DFT results

formula & theory & remark & result \\
\hline
vertical ZrS$_{2}$/MoTe$_{2}$ heterostructure of monolayers & r²SCAN+rVV10 with HSE06 band edges & unreliable, as it has next to no gap; this method failed a lab check: barrier for holes & VBO (MoTe$_{2}$ relative to ZrS$_{2}$) 1.73 eV \\
vertical MoSeTe/WTe$_{2}$ heterostructure of monolayers & r²SCAN+rVV10 with HSE06 band edges & this method failed a lab check: barrier for holes & VBO (WTe$_{2}$ relative to MoSeTe) 0.286 eV \\